Calculated properties

crystal & symmetry & method & remark & result \\
\hline
rhombohedral AgScO$_{2}$ (11$\bar{2}$0) covered by tetragonal NbTe$_{4}$ (100) & - & r2SCAN+rVV10 with HSE06 band edges & this method failed a lab check: a barrier's change between two metals on one substrate & electron Schottky barrier 2.02 eV; hole Schottky barrier 1.50 eV \\
Mn$_{2}$Fe$_{3}$Cr(PO$_{4}$)$_{6}$ & No. 1 & r2SCAN+U & - & minimum P–O interatomic distance 1.50 Å; minimum Cr–O interatomic distance 1.84 Å; minimum Fe–O interatomic distance 1.90 Å; minimum Mn–O interatomic distance 2.02 Å \\